{"compound": "Hf4NiAs(0 0 1)", "space_group": "I422", "system": "spin polarisation off", "method": "r²SCAN", "specific surface energy [J/m^2]": 2.00}
{"compound": "ScTa3C3(1 0 0)", "space_group": "I4_132", "method": "PBEsol", "specific surface energy [J/m^2]": 2.28}
{"compound": "Ce2Mo2C3(3 1 -1)", "space_group": "C2/m", "system": "Mo termination above Ce2C3", "method": "r²SCAN", "specific surface energy [J/m^2]": 1.55}
{"compound": "alpha-PbO2-type GeO2(0 2 1)", "system": "O termination above O and Ge", "method": "r²SCAN", "specific surface energy [J/m^2]": 1.29}
{"compound": "Zr6O", "space_group": "P-31m", "system": "(2-1-11) surface, ending in 3 Zr over O", "method": "r²SCAN", "specific surface energy [J/m^2]": 1.74}
{"compound": "BaDyCuTe3", "space_group": "Cmcm", "system": "(130) surface, ending in Cu over Ba", "method": "r²SCAN+rVV10", "specific surface energy [J/m^2]": 0.50}
{"compound": "CoBe5(1 0 0)", "space_group": "F-43m", "system": "a half layer of Be termination above 2 Be", "method": "r²SCAN", "specific surface energy [J/m^2]": 2.66}
{"compound": "CsK8Br(3 1 0)", "space_group": "I4/mmm", "method": "r²SCAN+rVV10", "specific surface energy [J/m^2]": 0.16}
{"compound": "TaAl(1 1 0)", "space_group": "P4/mmm", "method": "r²SCAN", "specific surface energy [J/m^2]": 2.24}
{"compound": "Cs2MgGeTe4", "space_group": "Fddd", "system": "(011) surface", "method": "r²SCAN+rVV10", "specific surface energy [J/m^2]": 0.19}
{"compound": "Mg2PtSi(0001)", "space_group": "P6_3/mmc", "method": "r²SCAN", "specific surface energy [J/m^2]": 0.90}
{"compound": "NbW4(1 1 -1)", "space_group": "C2/m", "method": "r²SCAN", "specific surface energy [J/m^2]": 3.78}